GaAl3As4 (space group R3m), -2% biaxial strain in the (0001) plane; DFT (PBEsol); lattice constant a 3.934 Å; lattice constant c 39.75 Å; density 4.210 g/cm³; mean distance to the nearest neighbour 2.428 Å; shortest distance from Ga to its first shell of neighbours 2.427 Å; longest distance from Ga to its first shell of neighbours 2.446 Å
FeNi12Al3 (space group P4/mmm); DFT (r2SCAN); volume 11 Å³ per atom
CsAgPSe3 (space group P21/c, monoclinic); r2SCAN+rVV10; bulk modulus 19 GPa
C12H12CdO6 (space group C2221); hybrid DFT (HSE06); calculated band gap 3.3 eV
Rb2KWF6 (space group Fm-3m, cubic); r2SCAN+U; energy above hull 10 meV/atom; density 4.48 g/cm³
La2Pd4Ge3As (space group P4mm, tetragonal); DFT (r2SCAN); volume 19 Å³ per atom
L12 ZrIr3 (space group Pm-3m, cubic); DFT (r2SCAN); density 17.90 g/cm³; energy above competing phases -131 meV/atom; states at Fermi level 0.63 per eV per atom
calcium nitride (Ca3N2) (space group C2/m, monoclinic); DFT (r2SCAN); gap slope with pressure 58.1 meV/GPa; calculated gap slope with log volume -4.34 eV; calculated least direct gap slope with log volume -4.70 eV; hydrostatic bulk modulus 74.8 GPa
TaSn (space group P213); DFT (r2SCAN) (remark: metallic, and in good metals electrons carry most of the heat); electronic thermal conductivity by Wiedemann Franz at 300 K (PBEsol) 25 W/(m K); bulk over shear modulus 3.27; longitudinal sound speed 4.17 km/s; transverse sound speed 1.94 km/s; mean sound speed 2.19 km/s; Debye temperature 241 K; minimum lattice thermal conductivity 0.61 W/(m K)
Zr6AgBi (space group Fmmm, orthorhombic); DFT (r2SCAN); mean Bader basin volume (Zr) 20.8 Å³; mean Bader basin volume (Ag) 24.6 Å³; mean Bader basin volume (Bi) 30.4 Å³
AgIn3P2Se2 (space group P-4m2, tetragonal), substitutional F on the Se site, growth conditions giving the lowest defect formation energy; r2SCAN+rVV10 with HSE06 band edges (remark: further charges may be stable); formation energy with Fermi level at valence band top (charge +1) 0.62 eV; formation energy with Fermi level at valence band top (charge -1) 2.42 eV
Bi2O2S (space group P-3m1); PBEsol0; volume 18 Å³ per atom
Ni5Pd5Pt2 (space group C2/m, monoclinic); r2SCAN + SOC; spin magnetisation 0.50 T
Cd2SnS2Te (space group P3m1, trigonal); DFT (r2SCAN); calculated band gap 0.6 eV
NiMnF6 (space group R-3, rhombohedral); r2SCAN+U and HSE06; highest polar longitudinal frequency 719 cm-1
Cs2Ba(O2)2 (space group I-42d, tetragonal); r2SCAN shifted to the HSE06 gap; refractive index at 589 nm (across c) 1.73; refractive index at 589 nm (along c) 1.80